Simulation summary

tetragonal ZnPd9V2 in P4/mmm, no. 123
functional: DFT (r2SCAN)
unit-cell volume (12 atoms): 174.2 Å³
volume per atom: 14.52 Å³

triclinic Cd3GeO4 in P1, no. 1
functional: DFT (r2SCAN)
unit-cell volume: 132.6 Å³
number of atoms in the cell: 8

tetragonal SnGaPdSc3 in I4/mmm, no. 139
functional: DFT (PBEsol)
unit-cell volume: 463.0 Å³
number of atoms in the cell: 24

cubic AlPt2Sc in Fm-3m, no. 225
functional: r²SCAN+SOC
unit-cell volume (Z = 4): 255.6 Å³
volume per atom: 15.98 Å³